DFT results

r²SCAN gives Sr7MgAl12O24Se2 in R3m, no. 160 a net magnetic moment of 0.00 μB/formula unit. LDA+SOC predicts that MnSb in P63/mmc, no. 194 has a magnetic moment per formula unit of 2.61 μB. r²SCAN predicts that K5BeO3I in Ima2, no. 46 has a net magnetic moment per formula unit of 0.00 μB. r2SCAN+rVV10 gives Ca3MgSi2 in Pmn21, no. 31 a magnetic moment of 0.00 μB/formula unit. r²SCAN gives La4MgRu in F-43m, no. 216 a total spin moment of 0.00 μB per formula unit. vdW-DF-cx gives SrPb2Cl6 in P31m a total magnetic moment of 0.00 μB per formula unit. r2SCAN+rVV10 predicts that RbAgCrO4 in P3m1, no. 156 has a magnetic moment of 0.00 μB per formula unit. mBEEF gives La2FeIr4Si3 in P-4m2, no. 115 (remark: not the ground state) a total magnetic moment per formula unit of 2.35 μB.